Within DFT-r2SCAN, a PrPS₄(2 1 3) slab in I4₁/acd, No. 142 (terminated by S (out of PS) over 2 S (out of Pr₂S₂), S (out of 3 S), 2 S (out of 3 S), 2 Pr (out of Pr₂S₂), P (out of PS) and P₃S₃) (remark: 4f levels left out) is found to have a calculated surface electronic gap of 2.43 eV. Within DFT-r2SCAN, RuCaAs₂ in P4/nmm, No. 129 is found to have an optical absorption per unit volume of a small spherical particle in water between 400 and 700 nm of 19 μm²/μm³ and an optical absorption per unit volume of a small spherical particle in water between 700 and 1350 nm of 4.9 μm²/μm³. Within DFT-r2SCAN, ScY₁₅La₄ in P4/mmm, No. 123 is found to have a DOS at the Fermi level of 0.74 per eV per atom. Within r²SCAN+rVV10, a-Al₂O₃–HfO₂–SiO₂–Y₂O₃ (39.1 mol% Al₂O₃, 37.7 mol% HfO₂, 17.4 mol% SiO₂, 5.8 mol% Y₂O₃) (remark: a learned potential made the glass) is found to have a minimum thermal conductivity κ_min at 300 K from the Cahill model of 1.1 W/m·K, a Cahill-Pohl lower limit to the thermal conductivity at high T of 1.4 W/m·K, a compressional wave velocity of 6.02 km s⁻¹ and a transverse speed of sound of 3.21 km s⁻¹. 1L-bismuth telluride/1L-bismuth tellurochloride was studied in r²SCAN+rVV10, where its E_bind equals 10.6 meV Å⁻², its van der Waals gap equals 3.44 Å and its interfacial dipole equals -0.0282 eV. Within DFT-HSE06, a vacancy on the B sublattice (V_B) in Ba₆SrZrB₆O₁₈ in R-3, No. 148 is found to have a trap level Et − Ev (+2/+1) of 0.44 eV, a trap depth Ec − Et (+2/+1) of 5.44 eV, a trap level Et − Ev (+1/0) of 1.47 eV, a trap depth Ec − Et (+1/0) of 4.40 eV, a trap level Et − Ev (0/-1) of 2.44 eV and a trap depth Ec − Et (0/-1) of 3.44 eV. BaTeO3 in P21/m was studied in DFT-r2SCAN, where its Vzz(Ba) equals -6.79 ×10²¹ V/m², its EFG asymmetry parameter η at the Ba site equals 0.22, its modulus of the barium nuclear quadrupole coupling e²Qq/h equals 38.8 MHz, its frequency of the uppermost Ba NQR line equals 19.5 MHz, its Vzz(Te) equals -42.4 ×10²¹ V/m² and its EFG asymmetry parameter η at the Te site equals 0.02. SbAs₃Te₆ in P2₁/m, No. 11 was studied in r²SCAN+rVV10, where its number of 5s electrons per antimony atom in filled states equals 1.9, its occupied Sb 5s band center relative to the valence band maximum equals -8.97 eV, its number of 5p electrons per antimony atom in filled states equals 2.8, its occupied Sb 5p band center relative to the valence band maximum equals -3.73 eV, its number of 4s electrons per arsenic atom in filled states equals 1.9 and its occupied As 4s band center relative to the valence band maximum equals -10.68 eV. Within r²SCAN+rVV10, Pd₃La₄Sb₈ in P-4m2, No. 115 is found to have an optical absorption per unit volume of a small spherical particle in water between 400 and 700 nm of 21 μm²/μm³ and an optical absorption per unit volume of a small spherical particle in water between 700 and 1350 nm of 5.9 μm²/μm³. trigonal silver fulminate (AgNCO) in R-3 (at 4 GPa) was studied in DFT-PBEsol, where its lowest optical-branch frequency at the BZ center (negative for an imaginary mode) equals 18.94 cm⁻¹, its mean high-frequency relative permittivity equals 4.308, its mean long-wavelength refractive index equals 2.076 and its optical birefringence (extraordinary minus ordinary) equals 0.451. Within r²SCAN+rVV10, a-La₂O₃–Nb₂O₅–SiO₂–Bi₂O₃ (42.7 mol% La₂O₃, 16.2 mol% Nb₂O₅, 29.1 mol% SiO₂, 12 mol% Bi₂O₃) (remark: a learned potential made the glass; this method failed its lab check; its conductivities tend to be low) is found to have a κAF(600 K) of 0.703 W/m·K. AlB₂N₂P in I-4m2, No. 119 was studied in DFT (LDA), where its harmonic average of the effective mass of holes over crystal directions equals 0.404 m_0. Within DFT-r2SCAN, CsRu(SO4)2 in C2/m is found to have a mean-field estimate of the ordering temperature of 73 K and a TCW of -76 K. Within DFT-r2SCAN, NiTiC in P-62m, No. 189 is found to have a wavelength of the dip in R(λ) of 570 nm and a R_min at the reflectivity dip of 41 %. Within r²SCAN + SOC, mobile electrons in TiZr₂Pb₃O₉ in Cm, No. 8 is found to have a Seebeck coefficient at 600 K and a carrier concentration of 1e+18 cm⁻³ of -630 μV/K, a Seebeck coefficient at 600 K and a carrier concentration of 1e+19 cm⁻³ of -433 μV/K, a Seebeck coefficient at 600 K and a carrier concentration of 1e+20 cm⁻³ of -247 μV/K and a Seebeck coefficient at 600 K and a carrier concentration of 1e+21 cm⁻³ of -98 μV/K. Within r²SCAN+rVV10, AsOF in P21 is found to have an elastic stiffness constant C44 of 27.3 GPa, an elastic stiffness constant C55 of 6.0 GPa, an elastic stiffness constant C66 of 10.3 GPa, an elastic stiffness constant C15 of -1.6 GPa, an elastic stiffness constant C25 of -5.5 GPa and an elastic stiffness constant C35 of -8.0 GPa. PtRb₂S₂ in Immm, No. 71 (T = 300 K) was studied in r²SCAN+rVV10, where its cubic anharmonic force as a percentage of the harmonic force at classical thermal displacements equals 20, its percentage contribution of four-phonon processes to the scattering of heat-carrying phonons equals 10 and its off-diagonal contribution to lattice thermal conductivity in percent equals 2. Within DFT-r2SCAN, W₃NbTa₆ in P2₁/m, No. 11 is found to have a formation energy from the elements of -0.1 eV per atom. Within DFT-r2SCAN, Al₅Mo in P321, No. 150 is found to have a CIE 1976 lightness of 79, a CIELAB a* of 0.00, a b* coordinate in CIELAB colour space of 1 and a C*ab of 1. In experiments on KAl3(SO4)2(OH)6 (R-3m), the formation enthalpy is -5169.7 kJ/mol (298.15 K). Within DFT-PBE, KAl3(SO4)2(OH)6 in R-3m is found to have a formation energy from the elements of -1.8 eV per atom. Within r²SCAN + SOC, BiCa₂Ba₂SbO in I4mm, No. 107 (remark: The undoped crystal's own electrons and holes change the coefficient by 10 μV/K or more up to 10¹⁹ per cm³ at 600 K and up to 10¹⁹ at 900 K, and the second set's often at heavier doping and lower temperature too. Those values hang on the gap, and on giving electrons and holes the same relaxation time. r2SCAN usually makes a gap too narrow. HSE06 gives these bands a gap of 0.39 eV) is found to have an intrinsic electron or hole concentration at 300 K of 3.2e+16 cm⁻³, an intrinsic electron or hole concentration at 600 K of 1.2e+18 cm⁻³ and an intrinsic electron or hole concentration at 900 K of 5.4e+18 cm⁻³. C₂H₁₂BI₃N₂ in P2₁/m, No. 11 was studied in r²SCAN+rVV10, where its calculated energy band gap equals 1.5 eV. Within r²SCAN+rVV10, VFe₂S₃ in P2₁/m, No. 11 is found to have a distance to the convex hull of 78 meV/atom, a cohesion energy of 4.73 eV per atom and a crystal density of 4.04 g/cm^3. Recoil-free γ-ray resonance absorption by tin-119 in SnSrTl₂O₆ in R3, No. 146 was studied in DFT-r2SCAN, where its Sn isomer shift δ (vs. CaSnO₃ or SnO₂) equals 0.22 mm/s, its QS(Sn) equals -0.08 mm/s, its Vzz(Sn) equals 1.01 ×10²¹ V/m² and its EFG asymmetry parameter η at the Sn site equals 0.00.